Computed values

Compound; Symmetry; Functional; per-atom electron population of the occupied Y(4d) states; Centroid of the occupied Y 4d PDOS (EF = 0) [eV]; per-atom electron population of the occupied Zr(4d) states; Centroid of the occupied Zr 4d PDOS (EF = 0) [eV]; per-atom electron population of the occupied Ir(5d) states; Centroid of the occupied Ir 5d PDOS (EF = 0) [eV]
YMgZr2Ir4; R-3m, #166; r2SCAN; 2.3; -3.53; 3.0; -3.47; 8.1; -3.21